DFT results

formula & space group & theory & result \\
\hline
triclinic Mn$_{3}$O$_{4}$F$_{2}$ & P$\bar{1}$, no. 2 & HSE06 hybrid DFT & calculated band gap 2.27 eV \\
monoclinic Rh$_{4}$Pt$_{3}$Cu & C2/m, no. 12 & r2SCAN meta-GGA & product of resistivity and electron mean free path along the least favourable axis 10.6 ×10⁻¹⁶ Ω m² \\
NaAmS2 & R-3m & r2SCAN meta-GGA & density of states at the Fermi energy including spin-orbit interaction 0.59 per eV per atom \\
monoclinic SrTiGeO$_{5}$ & C2/c, no. 15 & r2SCAN meta-GGA & n-type DOS effective mass 1.4 m_e; effective density of states for electrons at T = 300 K 4.3e+19 cm⁻³; energy separation to the next conduction band 0.22 eV; hole effective mass m$_{h}$* 3.2 m_e; hole density-of-states effective mass 8.0 m_e; valence band effective density of states N$_{v}$ at 300 K 5.7e+20 cm⁻³ \\
half-Heusler TaIrSn & - & r2SCAN+rVV10 & magnetic moment per atom 0.00 μB per atom \\
Li2NiCoO4 & P-1 & r2SCAN+U & bulk modulus B 147 GPa \\
orthorhombic Ag$_{2}$In & Cmcm, no. 63 & SevenNet-0 (machine-learned potential) & volume 19.6 Å³ per atom \\
tetragonal Hf$_{2}$Ni$_{2}$Ga & P4/mbm, no. 127 & r2SCAN meta-GGA & nearest-neighbour spacing d(Ni–Ni) 2.47 Å; shortest Hf–Ni bond length 2.57 Å; shortest Ni–Ga bond length 2.72 Å \\